formula & space group & method & volume [Å³/atom] \\
\hline
TlYO3 & P63cm & DFT-r2SCAN & 15 \\
Pd$_{4}$Pt$_{5}$Zn$_{2}$ & C2/m & DFT-r2SCAN & 15 \\